Simulation summary

With r2SCAN meta-GGA, we obtain for Rh₂MoV (Cmmm) an elastic constant C44 of 155 GPa, an elastic constant C55 of 53.0 GPa and an elastic constant C66 of 153 GPa.
Calculations on Pt₂RhGe₄ (C2/m) with r2SCAN meta-GGA yield an elastic constant C46 of 17.1 GPa.
Calculations on Ti5ZnIn4 (P4/mmm) with r2SCAN meta-GGA yield an elastic constant C11 of 182 GPa, an elastic constant C12 of 57.0 GPa, an elastic constant C13 of 65.8 GPa, an elastic constant C33 of 167 GPa, an elastic constant C44 of 85.3 GPa and an elastic constant C66 of 44.9 GPa.
Calculations on C₁₀H₁₀ClNO₃ (P2₁) with r²SCAN+rVV10 yield an elastic constant C11 of 17.3 GPa, an elastic constant C12 of 11.8 GPa, an elastic constant C13 of 10.6 GPa, an elastic constant C22 of 36.2 GPa, an elastic constant C23 of 14.0 GPa and an elastic constant C33 of 16.0 GPa.
With r2SCAN meta-GGA, we obtain for K₃PO₃S (R3c) an elastic constant C11 of 53.0 GPa, an elastic constant C12 of 20.5 GPa, an elastic constant C13 of 22.4 GPa, an elastic constant C33 of 41.8 GPa, an elastic constant C44 of 17.2 GPa and an elastic constant C14 of 1.0 GPa.
With r2SCAN meta-GGA, we obtain for Pd₃Y₄Ge (Pmm2) an elastic constant C11 of 114 GPa, an elastic constant C12 of 77.1 GPa, an elastic constant C13 of 61.9 GPa, an elastic constant C22 of 118 GPa, an elastic constant C23 of 78.9 GPa and an elastic constant C33 of 125 GPa.
Calculations on pyrochlore Pt₂Nd₂O₇ with r2SCAN meta-GGA yield an elastic constant C11 of 299 GPa, an elastic constant C12 of 154 GPa and an elastic constant C44 of 102 GPa.
With r2SCAN meta-GGA, we obtain for Fe₂CoSe₄ (Cm) an elastic constant C44 of 34.8 GPa, an elastic constant C55 of 32.9 GPa, an elastic constant C66 of 30.8 GPa, an elastic constant C15 of -3.7 GPa, an elastic constant C25 of 2.8 GPa and an elastic constant C35 of 1.4 GPa.
With r2SCAN meta-GGA, we obtain for Y₆GeP₂S₃ (C2/m) an elastic constant C44 of 85.0 GPa, an elastic constant C55 of 51.5 GPa, an elastic constant C66 of 49.4 GPa, an elastic constant C15 of 17.8 GPa, an elastic constant C25 of -8.2 GPa and an elastic constant C35 of -5.8 GPa.
Calculations on C₁₂H₁₃BN₈ (P2₁) with r²SCAN+rVV10 yield an elastic constant C11 of 17.1 GPa, an elastic constant C12 of 11.1 GPa, an elastic constant C13 of 9.8 GPa, an elastic constant C22 of 26.4 GPa, an elastic constant C23 of 4.3 GPa and an elastic constant C33 of 39.7 GPa.
With r2SCAN meta-GGA, we obtain for InNi₉Ti₂ (P4/mmm) an elastic constant C11 of 276 GPa, an elastic constant C12 of 164 GPa, an elastic constant C13 of 158 GPa, an elastic constant C33 of 278 GPa, an elastic constant C44 of 125 GPa and an elastic constant C66 of 133 GPa.
With r2SCAN meta-GGA, we obtain for Rh₃SrSi₂ (Imma) an elastic constant C44 of 93.7 GPa, an elastic constant C55 of 81.9 GPa and an elastic constant C66 of 73.8 GPa.